Computed values

When Mn2InC2 (Cmmm) is calculated with PET-OMat-S (machine-learned potential) (remark: not the ground state), the cell volume is 114.2 Å³, the number of formula units Z is 2 and the volume per atom is 11.42 Å³.
When CsNa2CuS2 (I4/mmm, tetragonal) is calculated with DFT-PBEsol, the cell volume is 328.2 Å³, the number of atoms in the cell is 12 and the volume per atom is 27.35 Å³.
When MgZr5V4F30 (P-1, triclinic) is calculated with r2SCAN+U, the cell volume is 654.4 Å³ and the number of atoms in the cell is 40.
We ran SevenNet-l3i5 (machine-learned potential) on In3PAs2 (P3m1) and found that its cell volume (Z = 1) is 171.5 Å³.